When VZrPt$_2$S$_8$ in P3m1 is calculated with PBEsol+DMFT, the theoretical band gap is 0.0 eV.
In experiments on CuAl (C2/m), the band gap is 0 eV (metallic, no gap). We ran DFT-r2SCAN on CuAl in Pmma and found that its theoretical band gap is 0.0 eV.
When HfSnS2Te2 in P-3m1 (-1% biaxial strain in the (0001) plane) is calculated with r2SCAN-L, the theoretical band gap is 0.0 eV.
We ran HISS+SOC on Y$_3$Sc$_3$Al$_2$N$_8$ in R3m and found that its theoretical band gap is 1.6 eV.
When Cs$_2$KGeBr$_5$ in Cmc2$_1$ is calculated with r2SCAN+rVV10, the theoretical band gap is 2.2 eV.
We ran DFT-PBEsol on Co$_2$Pt$_3$Ni$_3$ in Pm and found that its theoretical band gap is 0.0 eV.
We ran r2SCAN+U on Ba$_4$Nd$_2$Cu$_2$O$_9$ in P$\bar{4}$n2 (remark: 4f levels left out) and found that its theoretical band gap is 2.0 eV.
Experimentally, TlSe (I4/mcm) has a band gap of 0.75 eV (tetragonal). When tetragonal TlSe (using the r2SCAN-rVV10 relaxed structure) is calculated with G0W0 from HSE06, the theoretical band gap is 0.8 eV.
When ZrSn$_2$PtSe$_8$ in P2/m (pressurized to 3 GPa) is calculated with HSE06+D3, the theoretical band gap is 0.6 eV.
We ran DFT-r2SCAN on Y$_4$ScAl$_5$ in P4/mmm and found that its theoretical band gap is 0.0 eV.
We ran DFT (LDA) on ordered ZnSn$_{0.5}$Si$_{0.5}$SbP in P1 and found that its theoretical band gap is 0.6 eV.
When AlB5P5As in Pm is calculated with HISS, the theoretical band gap is 0.8 eV.